Computed values

| compound | symmetry | case | functional | remark | result |
|---|---|---|---|---|---|
| Fe2 Mn1 Mo1 | F-43m, No. 216 | - | DFT (r2SCAN) | - | reflectance (450 nm) 59 %; reflectance (550 nm) 58 %; reflectance (633 nm) 61 %; reflectance (650 nm) 61 % |
| As2 Cu1 Re1 V2 | Imma, No. 74 | - | optPBE-vdW | - | density of states within about 0.4 eV of the Fermi level 0.578 states/eV per atom |
| Pt2ZnGe2 | P-3m1 | at 6 GPa | HSE03 | - | volume 16.2 Å³/atom |
| N2 S1 Sr4 | Cmcm, No. 63 | - | DFT (r2SCAN) | - | rms displacement at 298 K (Sr, a) 0.100 Å; rms displacement at 298 K (Sr, b) 0.097 Å; rms displacement at 298 K (Sr, c) 0.098 Å; rms displacement at 298 K (N, a) 0.116 Å; rms displacement at 298 K (N, b) 0.106 Å; rms displacement at 298 K (N, c) 0.108 Å |
| As4 Ga4 Hg1 S1 | Cm, No. 8 | - | r2SCAN+rVV10 | - | volume 23.0 Å³/atom |
| Ga1 In1 Ti1 Zn1 | Pmmm, No. 47 | - | DFT (PBEsol) | without LO-TO splitting | highest zone-center phonon frequency 253 cm-1 |
| B1 Ni1 O5 Rh1 | P-1, No. 2 | - | r2SCAN+U | may be too low, without LO-TO splitting | highest phonon frequency 887 cm-1 |
| Hg3 Mg4 S6 Se1 | R3m, No. 160 | - | hybrid DFT (HSE06) | - | calculated smallest direct gap 1.525 eV |